| compound | symmetry | theory | volume of the unit cell [Å³] | number of atoms in the cell |
|---|---|---|---|---|
| Ni3AgCuIn | P-6m2 | DFT (PBEsol) | 79.52 | 6 |